Calculated properties

DFT-LDA gives CSe2 (space group P63/mmc) (at 4 GPa) (remark: doubtful: it includes the strain energy of another functional's geometry) an enthalpy relative to the P42/mnm structure of 429.3 meV/atom.